1. rhombohedral RbScSe2 in R-3m, No. 166: r2SCAN+rVV10 volume of the unit cell (hexagonal axes, 12 atoms) 325.3 Å³, volume per atom 27.11 Å³
2. orthorhombic BaV2O6·H2O in P2_12_12_1, No. 19: rev-vdW-DF2 volume of the unit cell 651.4 Å³, number of formula units Z 4, volume per atom 13.57 Å³
3. monoclinic Ga6AlInAs7Sb in Cm, No. 8: GGA-PBEsol volume of the unit cell 775.4 Å³, number of formula units Z 2, volume per atom 24.23 Å³
4. ThHfC2 in R-3m: GGA-PBEsol volume of the unit cell (hexagonal axes, 12 atoms) 183.0 Å³, volume per atom 15.25 Å³
5. cubic Mg3HgTe4 in P-43m, No. 215: PBEsol+D3 volume of the unit cell 266.6 Å³, number of atoms in the cell 8
6. cubic perovskite PZO: revTPSS volume of the unit cell 72.37 Å³, number of atoms in the cell 5
7. AgAu5 in R32: r²SCAN volume of the unit cell (hexagonal axes) 315.2 Å³, number of atoms in the cell 18, volume per atom 17.51 Å³
8. Heusler Co2FeIn in Fm-3m: r²SCAN volume of the unit cell 209.7 Å³, number of atoms in the cell 16, volume per atom 13.11 Å³
9. orthorhombic Mg2Zr2PdPt3 in Imm2, No. 44: r²SCAN volume of the unit cell (Z = 4) 570.8 Å³, volume per atom 17.84 Å³
10. tetragonal CaHgBiF in P4/nmm, No. 129: PET-MAD-S 1.6 (machine-learned potential) (remark: doubtful: it relaxed to a cell whose proportions differ from the given one's by over 8%) volume of the unit cell (Z = 2) 190.3 Å³
11. triclinic Au3Sn3Bi2Sb in P1, No. 1: GGA-PBEsol volume of the unit cell 232.1 Å³, number of atoms in the cell 9, volume per atom 25.79 Å³
12. SnSiO4 in P2: SevenNet-0+D3(BJ) (machine-learned potential) volume of the unit cell (18 atoms) 265.9 Å³
13. orthorhombic SrIrAs2 in Cmcm, No. 63: r²SCAN volume of the unit cell (16 atoms) 342.7 Å³
14. Li in Fm-3m: GGA-PBE volume of the unit cell 80.73 Å³, number of atoms in the cell 4, volume per atom 20.18 Å³
15. tetragonal RuPtNiAl3 in P4mm, No. 99: r²SCAN volume of the unit cell 78.77 Å³, number of formula units Z 1
16. Sn5GeSi10 in P2: PET-MAD-S 1.6 (machine-learned potential) volume of the unit cell (16 atoms) 391.9 Å³
17. triclinic Zn20Ge2Si18AsN39 in P1, No. 1: r²SCAN volume of the unit cell 847.2 Å³, number of formula units Z 1, volume per atom 10.59 Å³
18. rhombohedral MgSiSe3 in R-3, No. 148: MS-PBEl volume of the unit cell (hexagonal axes) 644.4 Å³, number of atoms in the cell 30
19. spinel zinc rhodium oxide: r²SCAN volume of the unit cell 618.2 Å³, number of atoms in the cell 56, volume per atom 11.04 Å³
20. CdZn4SeTe4 in R3m: PET-OMat-S+D3(BJ) (machine-learned potential) volume of the unit cell (hexagonal axes) 848.7 Å³, number of formula units Z 3
21. orthorhombic CrFePd3Pt3 in Amm2, No. 38: r²SCAN volume of the unit cell (16 atoms) 234.7 Å³
22. stannite-type CZTSe: PET-OMat-S (machine-learned potential) volume of the unit cell 381.9 Å³, number of formula units Z 2
23. Al2SeS in R3m: PET-OMat-S+D3(BJ) (machine-learned potential) volume of the unit cell (hexagonal axes) 274.5 Å³, number of atoms in the cell 12
24. tetragonal Al2PSb in P-4m2, No. 115: PET-MAD-S 1.6 (machine-learned potential) volume of the unit cell 98.89 Å³, number of formula units Z 1